Formula & Symmetry & Case & experiment & Theory & Remark & Result \\
\hline
ordered Cd0.5Zn0.5Se & P-4m2 & ε_biax = +2% in the (001) plane, all other strains zero & - & DFT-PBEsol & - & lowest optical phonon at the zone centre (negative if imaginary) 55.58 cm⁻¹ \\
TiMoN2 & Imm2 & (101) surface & - & DFT-r2SCAN & - & surface energy 2.95 J/m² \\
amorphous Si44H35C21 at 1.864 g/cm³ & - & - & - & r2SCAN+rVV10 & a learned potential made the glass; the alloy has partly unmixed & Cahill-Pohl minimum thermal conductivity at 300 K 1.1 W/(m K); Cahill-Pohl minimum thermal conductivity at high temperature 1.4 W/(m K); longitudinal speed of sound 6.34 km/s; transverse speed of sound 3.78 km/s \\
ZnAl4As4Se & R3m & - & - & DFT-r2SCAN & - & static dielectric constant 10.2 \\
barium metatantalate & Pmma & hole carriers & - & r2SCAN + spin-orbit coupling & - & highest power factor over relaxation time (300 K) 18 ×10¹⁰ W/(m K² s); highest power factor over relaxation time (600 K) 30 ×10¹⁰ W/(m K² s); highest power factor over relaxation time (900 K) 40 ×10¹⁰ W/(m K² s) \\
Ca3GaN & Pm-3m & - & - & DFT-r2SCAN & - & bulk modulus 55 GPa \\
Pb2YSbO6 & Fm-3m & - & - & DFT-r2SCAN & - & energy above hull 66 meV/atom; cohesive energy 4.95 eV/atom; density 8.28 g/cm³; formation energy with spin-orbit coupling -1.942 eV/atom \\
chalcopyrite copper gallium telluride & I-42d & - & band gap 1.18 eV (chalcopyrite) & DFT-HSE06 & - & theoretical band gap 1.32 eV \\
SrGaPO & P63mc & - & - & DFT-r2SCAN & - & hole mass (in the ab plane) 0.43 m_e; hole mass (along c) 3.1 m_e \\
α-quartz GeO2 & P3121 & Al on Ge's site next to Al on Ge's site & - & DFT-HSE06 & the host may rearrange around Al_Ge–Al_Ge(+1); a lower state of Al_Ge–Al_Ge(+1) may be missing & net spin moment (charge +1) 1 μB \\
Cu3POSe3(010) surface & Cm & top layer CuPOSe, then Cu, from the bulk band edges & - & DFT-r2SCAN & - & surface electron affinity 4.72 eV \\
KCeCuTe3 & Cmcm & - & - & r2SCAN+rVV10 & - & theoretical band gap 0.56 eV \\
Zn3Al & C2/m & under biaxial strain of +2% in the (010) plane & - & DFT-HSE06 & - & density of states within about 0.2 eV of the Fermi level 0.280 states/eV per atom \\
GaAlN2 & Pmc21 & -1% biaxial strain in the (001) plane & - & DFT-HSE06 & - & volume 10.7 Å³ per atom \\
HoReB4 & Pbam & - & - & DFT-r2SCAN & - & states at the Fermi level 0.25 per eV per atom \\
Ti2WC2Si & P3m1 & - & - & DFT-r2SCAN & - & density 7.685 g/cm³; mean distance to the nearest neighbour 2.203 Å; lattice constant a 3.060 Å; lattice constant c 17.68 Å; mean distance from the W site to its first shell of neighbours 2.177 Å \\
SrMg9Ga2 & I41/amd & - & - & DFT-r2SCAN & - & interband ε2 (3 eV) 6.8; interband ε2 (5 eV) 1.6 \\
ordered Sb2Te1.5Se1.5 & Cm & - & - & r2SCAN+rVV10 & - & hole density of states mass 0.23 m_e; effective density of valence states at 300 K 2.9e+18 per cm³; distance to the next valence band 0.76 eV \\
Sr3Y2Ge3O12 & Ia-3d & - & - & r2SCAN shifted to the HSE06 gap & - & onset of direct absorption at 10 per μm 7.20 eV; direct absorption at 589 nm 0.00 per μm; efficiency of an ideal solar cell 0.5 μm thick by direct absorption 0.0 % \\
Ag2P3 & C2/m & - & Ag2P3 (phase not stated): density 4.63 g/cm³ (293 K) & DFT-r2SCAN & - & energy above hull 14 meV/atom; cohesive energy 3.21 eV/atom; density 5.24 g/cm³ \\
AuPF6 & C2/c & - & - & DFT-PBEsol & doubtful & density 4.450 g/cm³; lattice constant b 5.195 Å; lattice constant c 10.27 Å \\
Ga4Te3Se & P3m1 & at 3 GPa & - & PET-OMat-S+D3(BJ) (machine-learned potential) & - & lowest optical phonon at the zone centre (negative if imaginary) 28.17 cm⁻¹ \\
Sr2Ca2Bi2S & I4/mmm & - & - & r2SCAN + spin-orbit coupling & The undoped crystal's own electrons and holes change the coefficient by 10 μV/K or more up to 10¹⁸ per cm³ at 900 K, and the second set's often at heavier doping and lower temperature too. Those values hang on the gap, and on giving electrons and holes the same relaxation time. r2SCAN usually makes a gap too narrow & undoped Seebeck coefficient (600 K) -29 μV/K \\
PdSn2 & Fm-3m & neutral tin vacancy, 24-atom supercell & - & r2SCAN+rVV10 & - & density of states within about 0.4 eV of the Fermi level 0.390 states/eV per atom \\